Computed values

AlCuPt2 in Fm-3m, cubic
functional: PET-MAD-S 1.6 (machine-learned potential)
E − E(I4/mmm): 53.66 meV atom⁻¹